Calculated properties

LDA run on rhombohedral TiF₂ in R3m, rhombohedral finished: calculated energy band gap = 1.35 eV